| crystal | space group | method | number of 5p electrons per cesium atom in filled states | Cs 5p-band center vs. EF (occupied states) [eV] | number of 3p electrons per potassium atom in filled states | K 3p-band center vs. EF (occupied states) [eV] | number of 4d electrons per silver atom in filled states | Ag 4d-band center vs. EF (occupied states) [eV] |
|---|---|---|---|---|---|---|---|---|
| cesium potassium silver fluoride (Cs2KAg2F7) | I4/mmm | DFT (r2SCAN) | 5.9 | -6.99 | 6.0 | -12.17 | 9.4 | -2.85 |